First-principles data

monoclinic Mg-Hf-In compound Mg2HfIn (C2/m) by DFT-HSE06 => unit cell volume 169.0 Å³, number of atoms in the cell 8, volume per atom 21.13 Å³
Ti3GeO (Pm-3m) by MS-B86bl (remark: doubtful) => unit cell volume 69.79 Å³, number of formula units Z 1
tetragonal niobium telluride (Nb3Te) (P4/nmm) by rev-vdW-DF2 => unit cell volume 164.6 Å³, number of formula units Z 2, volume per atom 20.57 Å³
tetragonal strontium orthogermanate (Sr2GeO4) (I4/mmm) by DFT-HSE06 => unit cell volume (14 atoms) 181.6 Å³
BaCoS2O8 (C2/m) by r2SCAN+rVV10 => unit cell volume (Z = 2) 323.6 Å³, volume per atom 13.48 Å³
monoclinic Ir-Al compound Ir2Al9 (P2_1/c) by DFT-PBE => unit cell volume (Z = 2) 361.3 Å³
orthorhombic Pb-Sn compound PbSn (F222) by PET-MAD-S 1.6 (machine-learned potential) => unit cell volume 1206 Å³, number of formula units Z 20
rhombohedral lanthanum yttrium oxide (LaYO3) (R-3) by DFT-HSE06 => unit cell volume (hexagonal axes) 478.2 Å³, number of formula units Z 6